We ran HSE06 hybrid DFT on CuGaW₂O₈ (P2/c) and found that its cell volume V is 265.2 Å³ and its number of atoms in the cell is 24. When Ca2La2AlGa3Si4 (Cm) is calculated with HSE06 hybrid DFT, the cell volume V is 533.5 Å³ and the number of formula units Z is 2. We ran r2SCAN+rVV10 on ReSeS (P-1) and found that its cell volume V (12 atoms) is 235.4 Å³. We ran r2SCAN+rVV10 on LaFeO₃ (P4mm) and found that its cell volume V is 59.69 Å³, its number of formula units Z is 1 and its volume per atom is 11.94 Å³. We ran GFN1-xTB (tight binding) on Pb₅STe₄ (I4/mmm) and found that its cell volume V (20 atoms) is 574.1 Å³. When Sc2TeO6 (P321) is calculated with r2SCAN meta-GGA, the cell volume V (Z = 3) is 319.7 Å³. When As₄SO₇ (P-1) is calculated with rev-vdW-DF2, the cell volume V (Z = 2) is 385.9 Å³ and the volume per atom is 16.08 Å³. We ran r2SCAN-L on Ti3WAl2 (P4/mmm) and found that its cell volume V is 96.27 Å³, its number of formula units Z is 1 and its volume per atom is 16.04 Å³. When SrRuZn (P-6m2) is calculated with PET-OMat-S (machine-learned potential), the cell volume V (3 atoms) is 70.65 Å³. We ran r2SCAN meta-GGA on LiAgMoO₄ (I-4) and found that its cell volume V is 219.5 Å³ and its number of atoms in the cell is 14. When NiAs-type PdTe is calculated with optB88-vdW, the cell volume V (4 atoms) is 91.97 Å³. When PbSiO₃ (Amm2) is calculated with DFT (PBEsol), the cell volume V (Z = 2) is 125.4 Å³.